{"compound": "SrCd2As2 (strontium cadmium arsenide)", "space_group": "P-3m1", "method": "SevenNet-0 (machine-learned potential)", "unit-cell volume [Å³]": 133.5, "number of formula units Z": 1, "volume per atom [Å³]": 26.70}
{"compound": "V3ZnC2 (vanadium zinc carbide)", "space_group": "P63/mmc", "method": "r2SCAN meta-GGA", "unit-cell volume [Å³]": 130.8, "number of atoms in the cell": 12}
{"compound": "YScAlN3 (yttrium scandium aluminum nitride)", "space_group": "P3m1", "method": "LAK", "unit-cell volume (6 atoms) [Å³]": 69.79, "volume per atom [Å³]": 11.63}
{"compound": "B2S2Te", "space_group": "I41md", "method": "DFT (PBEsol)", "unit-cell volume (20 atoms) [Å³]": 327.3}
{"compound": "Li9NSe3", "space_group": "Pm-3m", "method": "PET-OMat-S (machine-learned potential)", "unit-cell volume (13 atoms) [Å³]": 187.4}
{"compound": "thallium iodide", "space_group": "I4/m", "method": "r2SCAN meta-GGA", "unit-cell volume (16 atoms) [Å³]": 885.8}
{"compound": "Li2CdSnSe2Te2", "space_group": "C2", "method": "r2SCAN+rVV10", "unit-cell volume (16 atoms) [Å³]": 460.4}
{"compound": "Ge2N2O", "space_group": "Imm2", "method": "PET-MAD-S 1.6 (machine-learned potential)", "unit-cell volume [Å³]": 137.9, "number of formula units Z": 2}
{"compound": "intermetallic Ga2Al", "space_group": "C2/m", "method": "MS0", "unit-cell volume (6 atoms) [Å³]": 103.5, "volume per atom [Å³]": 17.25}
{"compound": "intermetallic LaIn3", "space_group": "Pm-3m", "method": "BLYP", "unit-cell volume [Å³]": 119.5, "number of atoms in the cell": 4, "volume per atom [Å³]": 29.87}
{"compound": "ordered Cd0.5Zn0.5AlGaO4", "space_group": "Imm2", "method": "DFT-LDA", "unit-cell volume (28 atoms) [Å³]": 286.6}
{"compound": "cubic strontium titanate", "space_group": "Pm-3m", "method": "MS2", "unit-cell volume (Z = 1) [Å³]": 60.04}
{"compound": "CuHg2GaTe4 (copper mercury gallium telluride)", "space_group": "I-4", "method": "PET-OMat-S (machine-learned potential)", "unit-cell volume (16 atoms) [Å³]": 515.7}
{"compound": "GdZr2Pd2", "space_group": "I4/mmm", "method": "r2SCAN meta-GGA", "unit-cell volume (10 atoms) [Å³]": 228.9}
{"compound": "scandium chloride", "space_group": "R-3", "method": "HSEsol", "unit-cell volume (hexagonal axes, 24 atoms) [Å³]": 666.2, "volume per atom [Å³]": 27.76}
{"compound": "YCu3As2", "space_group": "P-3m1", "method": "DFT-LDA", "unit-cell volume [Å³]": 91.97, "number of atoms in the cell": 6}
{"compound": "TaNbW2", "space_group": "Pmmm", "method": "vdW-DF-cx", "unit-cell volume [Å³]": 66.48, "number of formula units Z": 1}
{"compound": "Na2SiS3", "space_group": "Cmc21", "method": "r2SCAN+rVV10", "unit-cell volume (Z = 4) [Å³]": 563.5, "volume per atom [Å³]": 23.48}
{"compound": "VReAs (vanadium rhenium arsenide)", "space_group": "P4/nmm", "method": "HSEsol", "unit-cell volume [Å³]": 90.53, "number of atoms in the cell": 6}
{"compound": "ilmenite sodium niobate", "method": "DFT (PBE)", "unit-cell volume (hexagonal axes, 30 atoms) [Å³]": 398.6, "volume per atom [Å³]": 13.29}
{"compound": "intermetallic TiMoCo2", "space_group": "Cmmm", "method": "MACE-MPA-0 (machine-learned potential)", "unit-cell volume [Å³]": 104.9, "number of formula units Z": 2, "volume per atom [Å³]": 13.12}
{"compound": "LaAl2Ge2 (lanthanum aluminum germanide)", "space_group": "I4/mmm", "method": "r2SCAN meta-GGA", "unit-cell volume (Z = 2) [Å³]": 206.0}
{"compound": "TlCuZrSe3 (thallium copper zirconium selenide)", "space_group": "Cmcm", "method": "r2SCAN meta-GGA", "unit-cell volume [Å³]": 579.1, "number of atoms in the cell": 24}
{"compound": "WMo4", "space_group": "Fmmm", "method": "MACE-MPA-0 (machine-learned potential)", "unit-cell volume [Å³]": 314.8, "number of formula units Z": 4}
{"compound": "RbCd2Cl5 (rubidium cadmium chloride)", "space_group": "Cmcm", "method": "r2SCAN+rVV10", "unit-cell volume (32 atoms) [Å³]": 843.5, "volume per atom [Å³]": 26.36}
{"compound": "SrCaY4O8", "space_group": "F-43m", "method": "PET-MAD-S 1.6 (machine-learned potential)", "unit-cell volume [Å³]": 914.4, "number of formula units Z": 4, "volume per atom [Å³]": 16.33}
{"compound": "CuZnSn3P5 (copper zinc tin phosphide)", "space_group": "C2", "method": "r2SCAN+rVV10", "unit-cell volume (40 atoms) [Å³]": 895.2}
{"compound": "Na2Li4UO6 (sodium lithium uranium oxide)", "space_group": "P-3m1", "method": "r2SCAN meta-GGA", "unit-cell volume (13 atoms) [Å³]": 171.6, "volume per atom [Å³]": 13.20}
{"compound": "NaAg2SbS4", "space_group": "I-42m", "method": "DFT-LDA", "unit-cell volume (Z = 2) [Å³]": 379.4}
{"compound": "NbCrTi4Si2C8", "space_group": "Pm", "method": "r2SCAN meta-GGA", "unit-cell volume [Å³]": 196.6, "number of atoms in the cell": 16, "volume per atom [Å³]": 12.29}
{"compound": "SnGe5C2", "space_group": "P3m1", "method": "GFN1-xTB (tight binding)", "unit-cell volume [Å³]": 160.8, "number of formula units Z": 1, "volume per atom [Å³]": 20.11}
{"compound": "intermetallic Sc3Cd2In", "space_group": "P4/mmm", "method": "DFT (PBEsol)", "unit-cell volume (Z = 1) [Å³]": 128.0}